## Mo2Fe5SiB2 (P4/mbm, no. 127)
r²SCAN results
2p-projected electron count per B site in the occupied bands: 2.7
occupied B 2p band centre relative to E_F: -4.59 eV

## BaMg2Au4Al (R-3m)
r²SCAN results
5p-projected electron count per Ba site in the occupied bands: 6.0
occupied Ba 5p band centre relative to E_F: -13.76 eV
5d-projected electron count per Au site in the occupied bands: 9.8
occupied Au 5d band centre relative to E_F: -5.07 eV
3p-projected electron count per Al site in the occupied bands: 2.9
occupied Al 3p band centre relative to E_F: -4.21 eV

## KNa2SnF8 (P2/m)
r²SCAN results
3p-projected electron count per K site in the occupied bands: 6.0
band center ε_3p − E_VBM of occupied K states: -9.14 eV
5s-projected electron count per Sn site in the occupied bands: 0.5
band center ε_5s − E_VBM of occupied Sn states: -5.03 eV
5p-projected electron count per Sn site in the occupied bands: 0.7
band center ε_5p − E_VBM of occupied Sn states: -2.75 eV

## La2NiZn5 (Cmcm, no. 63)
r²SCAN results
5d-projected electron count per La site in the occupied bands: 2.8
occupied La 5d band centre relative to E_F: -2.04 eV
4f-projected electron count per La site in the occupied bands: 0.2
occupied La 4f band centre relative to E_F: -1.28 eV
3d-projected electron count per Ni site in the occupied bands: 8.9
occupied Ni 3d band centre relative to E_F: -1.53 eV